Calculated properties

Crystal & Space group & Functional & Cell volume (Z = 1) [Å³] \\
\hline
Zn2MgF6 & P-31m & PET-MAD-S 1.6+D3(BJ) (machine-learned potential) & 98.82 \\